Calculated properties

| crystal | space group | case | theory | result |
|---|---|---|---|---|
| Pt2CdGa | P4/mmm | - | DFT-HSE06 | formation energy per atom -0.7 eV atom⁻¹ |
| β-Al0.75In0.5Ga0.75O3/β-Ga2O3 heterostructure (substrate: β-Ga2O3(−201)) | - | - | a dielectric-dependent hybrid+SOC | ΔEc (second layer relative to the first layer) -0.180 eV; theoretical bandgap of the first layer 4.97 eV; theoretical bandgap of the second layer 5.05 eV |
| trigonal MgTiN2 | P3m1 | - | PET-OMat-S (machine-learned potential) | volume per atom 11 Å3/atom |
| CaYPt2 | P4/mmm | - | DFT-r2SCAN | (1/ρ)(dρ/dT) at 300 K 0.34 % per K; 77 K resistivity 1.5 uOhm cm; 300 K resistivity of a 8 nm line along the most conductive of the three axes 13 uOhm cm; electronic mean free path λ at T = 300 K weighted by contribution to the current 18 nm; Drude momentum relaxation time at 300 K 19 fs; electronic thermal conductivity κe at 300 K estimated using the Wiedemann-Franz law 110 W/(m K) |
| (001) monoclinic Ag2ZnSnTeS3 surface | Cm | - | r²SCAN+rVV10 | surface energy σ 0.5 J/m^2 |
| monoclinic Na2Ca3Br8 | C2/m | - | r²SCAN+rVV10 | me* (7° from [001]) 0.39 m_e; electron mass parallel to the b-axis 0.41 m_e; me* (7° from a*) 0.47 m_e |
| monoclinic In4SnO8 | C2/m | uniaxial strain ∥ [001]: -2.4% | DFT-r2SCAN | b 3.351 Å; unit-cell edge length c 10.10 Å; density ρ 6.261 g cm⁻³; ⟨dNN⟩ 2.048 Å; shortest center-to-vertex distance in the Sn coordination polyhedron 2.006 Å; distance from Sn to its farthest first-shell neighbor 2.127 Å |
| orthorhombic LaY3Rh3PtSbTe3 | Amm2 | - | DFT-HSE06 | theoretical direct band gap 0.83 eV |
| TeSe2 | R-3m | interstitial Se | DFT-HSE06 | (+/2+) thermodynamic transition level above the valence band edge 0.41 eV; (+/2+) thermodynamic transition level below the conduction band edge 0.00 eV; (0/+) thermodynamic transition level above the valence band edge 0.41 eV; donor ionization energy (0/+) 0.00 eV |
| monoclinic PbIn2I2Br2 | C2/m | - | r²SCAN+rVV10 | effective mass of electrons in the layer plane 0.46 m_e; density of states effective mass for electrons 0.86 m_e; effective density of states for electrons at T = 300 K 2e+19 cm⁻³; energy distance from the lowest conduction band to the next 1.11 eV; hole effective mass mp* 0.67 m_e; in-plane hole effective mass m*h,∥ 0.55 m_e |
| monoclinic C2H6Hg | P2_1/c | pressure: 2 GPa | HSE06+D3 | theoretical direct band gap 5.345 eV; mh* (harmonic average over directions) 1.764 m_e |
| Pt/GaAs(100) contact | - | - | DFT-r2SCAN | interfacial energy -0.879 J/m^2 |